crystal	symmetry	case	theory	defect formation energy at mid-gap under the most favorable growth conditions [eV]
CuBe2AlS4	No. 82	Ni replacing Cu (Ni_Cu)	the study of a defect (r2SCAN, against HSE06's band edges)	0.42